DFT results

Fe-Ir compound FeIr3 [R-3m, #166] by PBEsol+DMFT -> largest persistent d-electron local moment in the paramagnet 1.138 μ_B, highest instantaneous on-site magnetic moment of the d electrons 2.166 μ_B, QP mass enhancement 1.594
Mn6N (manganese nitride) [P-31m, #162] by PBEsol+DMFT -> largest persistent d-electron local moment in the paramagnet 0.552 μ_B, highest instantaneous on-site magnetic moment of the d electrons 2.147 μ_B, QP mass enhancement 1.742
C6H23N3NiO7S [P-1, #2] by PBEsol+DMFT -> largest persistent d-electron local moment in the paramagnet 1.863 μ_B, highest instantaneous on-site magnetic moment of the d electrons 1.900 μ_B
Cr-Co-Ga compound CrCo4Ga3 [P4/mmm, #123], pressurized to 12 GPa by PBEsol+DMFT -> largest persistent d-electron local moment in the paramagnet 1.568 μ_B, highest instantaneous on-site magnetic moment of the d electrons 2.462 μ_B, QP mass enhancement 2.173